formula	space group	functional	result
Y6AlN7	I4/mmm, tetragonal	DFT (r2SCAN)	unit cell volume 391.7 Å³; number of formula units Z 2; volume per atom 13.99 Å³
RuRhCo	Imm2, orthorhombic	PET-OMat-S (machine-learned potential)	unit cell volume (6 atoms) 76.99 Å³
PbGaAlO4	P4/nbm	DFT (r2SCAN)	unit cell volume (14 atoms) 205.5 Å³
high-temperature clinoenstatite (MgSiO3)	C2/c	rigid-ion Morse (force field)	unit cell volume (40 atoms) 441.6 Å³
PtPdRu2Ni2Si3	Amm2	DFT (PBEsol)	unit cell volume (18 atoms) 227.9 Å³
Ti3OsIr	C2/m	DFT (r2SCAN)	unit cell volume 299.0 Å³; number of atoms in the cell 20
Ta11TiSn2Pb2	C2, monoclinic	DFT (r2SCAN)	unit cell volume 601.3 Å³; number of formula units Z 2; volume per atom 18.79 Å³
InAu2Sb	P4/mmm, tetragonal	DFT (r2SCAN)	unit cell volume (4 atoms) 92.03 Å³